DFT results

Pb2GaTa4 (0 0 1) in I4/mmm by DFT (r2SCAN) -> surface energy per unit area 0.11 J/m2
monoclinic lanthanum oxyorthosilicate (0 1 1) by DFT (r2SCAN) -> surface energy per unit area 0.94 J/m2
lanthanum ferrite perovskite (0 1 2) in Pnma by DFT (r2SCAN) -> surface energy per unit area 1.24 J/m2
InHgBa (1 2 1) in Imm2 by DFT (r2SCAN) -> surface energy per unit area 0.59 J/m2
SrFe2As2 in I4/mmm, (001) surface, ending in half a plane of Sr over As by DFT (r2SCAN) -> surface energy per unit area 0.70 J/m2
IrZr2 (3 2 1) in I4/mcm by DFT (r2SCAN) -> surface energy per unit area 1.99 J/m2
ZnCd2BeAs8 (3 1 0) in C222 by r2SCAN+rVV10 (remark: may be polar) -> surface energy per unit area 0.75 J/m2
CuBSeS (0 1 2) in I212121, outermost layer S, subsurface Cu2B2Se2 by DFT (r2SCAN) -> surface energy per unit area 0.39 J/m2